formula; symmetry; case; functional; remark; result
SrMnFeC₂; I-4m2; -; DFT (r2SCAN); -; "interband ε2 (3 eV) 6.2; interband ε2 (5 eV) 8.5"
NaLiO; F-43m; -; DFT-PBEsol; -; lowest optical phonon at the zone centre (negative if imaginary) 292.6 cm⁻¹
chromium(III) fluoride (CrF₃); R-3c; -; hybrid DFT (HSE06); -; calculated band gap 5.3 eV
MgZn3O4; Pmn21; interstitial Zn, in the growth that favours it most; r2SCAN with HSE06 band edges; further charges may be stable; "formation energy with Fermi level at valence band top (charge +2) -2.07 eV; formation energy with Fermi level at valence band top (charge 0) 4.05 eV"
Ba₂CuB₂O₆; R-3m; -; DFT-PBEsol; -; "density of states within about 0.4 eV of the Fermi level 0.206 states/eV per atom; spin polarisation near the Fermi level -84.77 %; largest spin moment on one atom 0.644 μB"
M-yttrium tantalate; -; Sc(Ta), 1 in 4; DFT-PBEsol; -; substitution energy 3.9 eV
HfZrBiAs; P63mc; -; DFT (r2SCAN); -; "interband ε2 (0.5 eV) 57; interband ε2 (0.75 eV) 41; interband ε2 (1 eV) 33; interband ε2 (1.25 eV) 28; interband ε2 (1.5 eV) 20; interband ε2 (2 eV) 17"
ordered Cs₁.₅Rb₁.₅Bi; P3m1; -; r2SCAN+rVV10 shifted to the HSE06 gap; -; "calculated onset above band gap 0.34 eV; onset of direct absorption at 10 per μm 1.55 eV; direct absorption at 589 nm 22 per μm; efficiency of an ideal solar cell 0.5 μm thick by direct absorption 5.7 %"